Within r²SCAN, SrRhCu₂ (Pmmn) is found to have a plasma frequency of 3.48 eV, a Fermi-surface rms average of v_F of 4.66 ×10⁵ m/s, a ρ_0 × λ of 20.2 ×10⁻¹⁶ Ω m², a smallest principal plasma frequency of 1.96 eV, a largest intraband plasma frequency of 4.10 eV and a resistivity × MFP along the best axis of 14.3 ×10⁻¹⁶ Ω m². Within r2SCAN+rVV10 with HSE06 band edges, HgCd₂S₃ (Cmc2₁) is found to have an n-type doping limit (E_CBM − E_F) of -0.46 eV. Within r²SCAN, Fe5Ga2Si (I4/mmm) (remark: metallic, and in good metals electrons carry most of the heat) is found to have a B/G of 2.11, a longitudinal wave velocity of 5.77 km s⁻¹, a S-wave velocity V_S of 3.11 km s⁻¹, a mean sound speed of 3.47 km s⁻¹, a θ_Debye of 448 K and a minimum phonon thermal conductivity of 1.3 W m-1 K-1. Within r2SCAN+U, CsRb₂MnO₄ (I-42m) is found to have a theoretical direct gap E_g^dir of 2.43 eV.